According to r2SCAN+rVV10, LaNiSi in I41md has a volume of the conventional unit cell (12 atoms) of 242.6 Å³.